Rb$_2$CrBr$_4$ [P2$_1$/c] by r2SCAN+rVV10 → unit cell volume 478.1 Å³, number of formula units Z 2
CaRh$_5$P$_3$ [Cmcm] by r²SCAN → volume of the conventional unit cell (Z = 4) 563.0 Å³